First-principles data

Calculations on CoRuSc₁₀ (P-1) with MACE-MPA-0 (machine-learned potential) yield a frequency of the lowest Γ-point optical mode (negative values denote imaginary frequencies) of 96.37 cm⁻¹.

With r²SCAN, we obtain for ferroelectric lithium niobate (R3c) a density-of-states mass of conduction electrons of 7.9 m_e, an effective DOS N_c (T = 300 K) of 5.6e+20 per cm³, a ΔE to next CB of 0.00 eV, an effective mass of holes of 3.7 m_e, a density of states effective mass of holes of 8.8 m_e and an effective valence band density of states (300 K) of 6.5e+20 per cm³.

Calculations on Ge₅Pb (Imm2) with r²SCAN yield a V/N of 25.6 Å³ per atom.

Calculations on Ba3Pd3Ge (Cmcm) with r²SCAN yield a reflectivity (450 nm) of 42 %, a reflectivity (550 nm) of 43 %, a reflectivity (633 nm) of 45 % and a reflectivity (650 nm) of 47 %.

With r²SCAN, we obtain for Cu₄Zn₃ (I4/mmm) an electron occupation of the 3d subshell per copper atom of 9.8, a centre of gravity of the occupied Cu 3d states with respect to the Fermi energy of -3.23 eV, an electron occupation of the 3d subshell per zinc atom of 10 and a centre of gravity of the occupied Zn 3d states with respect to the Fermi energy of -7.78 eV.

Calculations on copper(I) dicyanamide (Cmcm) with r2SCAN+rVV10 and r2SCAN yield a wavenumber ν̃ of the most intense IR line of 2320 cm⁻¹, a highest infrared intensity among the vibrational modes of 3626 km/mol, a total integrated IR intensity of 4629 km/mol and a max. polar LO freq. of 2394 cm⁻¹.

With r²SCAN, we obtain for AcAg₄Cd₂ (I4/mmm) a Re ε_r at 633 nm wavelength of -10 and an ε″(633 nm) of 14.

Calculations on Hf-site W next to a Hf vacancy (WHf–VHf) in ordered Hf₀.₅Zr₀.₅O₂ (Pc) (atomically ordered alloy) with HSE06 (remark: some electrons of W_Hf–v_Hf(-7) may be the host's own; W_Hf–v_Hf(-7) may not be converged; W_Hf–v_Hf can rearrange into a lower defect; a level of W_Hf–v_Hf may be missing; shallow levels aren't counted) yield a most negative stable charge state of -7 e.